Computed values

Task: estimate the HSE06 result for triclinic ferrous pyrophosphate (Fe2P2O7) (P-1, #2).
Answer: computed band gap 4.2 eV

Task: estimate the r2SCAN result for monoclinic Zr4Sr4O11 (Pm, #6) (T/K = 300).
Answer: median free path (heat carriers) 13 nm, median speed (heat carriers) 3.0 km/s and median lifetime (heat carriers) 4.2 ps

Task: estimate the r2SCAN result for BaScCo4P4 (P4/mmm).
Answer: shear modulus 70.9 GPa, Young's modulus 175 GPa, Poisson ratio 0.24, density 5.91 g/cm³, hydrostatic bulk modulus 110 GPa and universal anisotropy index 0.26

Task: estimate the PBEsol result for rhombohedral Al2ScCNO (R-3m, #166) (uniaxial strain ∥ [11-20]: +3%).
Answer: energy relative to the unstrained cell 9.485 meV/atom and uniaxial stress, positive in tension 9.021 GPa